First-principles data

When a (021) slab of Lu-Os-Al compound LuOs2Al10 (Cmcm, orthorhombic) is calculated with DFT-r2SCAN, the surface energy σ is 1.60 J/m^2.
When InB3As4 (Cm, monoclinic) is calculated with DFT-PBEsol, the formation energy from the elements is 0.40 eV/atom.
When ZrBaTeO6 (P-31c, trigonal) is calculated with DFT-r2SCAN, the formation energy from the elements is -2.53 eV/atom.
When the rubidium lithium zinc sulfide RbLiZnS2 (I-4m2, tetragonal) is calculated with PBEsol+D3, the mean atomic volume is 20.6 Å^3/atom.
When the manganese aluminum tungsten oxide MnAlW2O8 (Pc, monoclinic) is calculated with r2SCAN+U, the net magnetization is 0.00 Bohr magnetons per atom.
When C10H10CdCl2N2S2 (Fdd2, orthorhombic) is calculated with r2SCAN+rVV10, the V_zz(S) is 19.7 ×10²¹ V/m², the EFG asymmetry (S) is 0.53, the absolute value of the nuclear quadrupole coupling constant of sulfur is 33.0 MHz, the S NQR frequency ν_NQR (highest line) is 17.3 MHz, the V_zz(Cl) is 9.34 ×10²¹ V/m² and the EFG asymmetry (Cl) is 0.38.
When TiPt2Zn3 (C2/m) is calculated with DFT-r2SCAN, the ρλ along the worst axis is 59.2 ×10⁻¹⁶ Ω m².
We ran SOGGA11 on Nb2SrSi2C (P4/mmm, tetragonal) and found that its lowest zone-center optical phonon frequency (negative if imaginary) is 123.2 cm⁻¹.
When the palladium gold boride Pd4AuB (C2/c, monoclinic) is calculated with DFT-r2SCAN, the N(E_F) with SOC is 0.31 per eV per atom.
We ran r2SCAN+rVV10 on the cesium calcium indium antimonide Cs2CaInSb2 (Ibam, orthorhombic) and found that its absolute value of the nuclear quadrupole coupling constant of calcium is 1.33 MHz, its Ca NQR frequency ν_NQR (highest line) is 0.257 MHz, its V_zz(In) is -3.26 ×10²¹ V/m², its EFG asymmetry (In) is 0.37, its absolute value of the nuclear quadrupole coupling constant of indium is 60.8 MHz and its In NQR frequency ν_NQR (highest line) is 10.0 MHz.
When the tantalum molybdenum oxide Ta2Mo2O11 (C2/m, monoclinic) is calculated with r2SCAN+rVV10, the mean atomic volume is 12.9 Å^3/atom.
We ran r2SCAN+rVV10 on the In-Sn-Bi compound In2SnBi2 (C2/m, monoclinic) and found that its net magnetization is 0.00 Bohr magnetons per atom.
We ran DFT-r2SCAN on a (131) slab of terbium nickel germanide TbNiGe3 (Cmmm, orthorhombic) (terminated by NiGe3 over 2 Tb) and found that its surface energy σ is 1.10 J/m^2.
When the hafnium cobalt germanide HfCoGe2 (Pbam, orthorhombic) is calculated with DFT-r2SCAN, the maximum local magnetic moment is 1.04 μB, the saturation magnetization is 0.00 T, the magnitude of the spin polarisation P at the Fermi energy is 0.00 % and the ferromagnetic stabilization energy relative to the lowest competing magnetic order is -7 meV per magnetic atom.
When SrInAsO (P63mc) is calculated with DFT-HSE06, the calculated lowest direct bandgap is 1.72 eV and the calculated fundamental gap including spin–orbit effects is 1.62 eV.
We ran DFT-r2SCAN on a Ni(i) center in NbSiO4 (I4_1/amd, tetragonal) and found that its binding energy of a single interstitial Ni atom is -3.93 eV, its ΔV_rel(Ni_i) is 10.0 Å3 and its difference in total cell magnetic moment (with minus without one interstitial Ni atom) is 0.00 μB.